Simulation summary

According to r²SCAN, triclinic Ga7H4K8MnO20 [P1, No. 1] has a total spin moment of 0.00 μB/formula unit.
At the r²SCAN level, rhombohedral Hf5N4Tl2 [R-3m, No. 166] shows a total spin moment of 0.00 μB/formula unit.
At the r²SCAN level, monoclinic MgNO5Si2Y [C2, No. 5] shows a total spin moment of 0.00 μB/formula unit.
At the r²SCAN level, scheelite thulium orthovanadate (remark: 4f moments left out) shows a total spin moment of 0.00 μB/formula unit.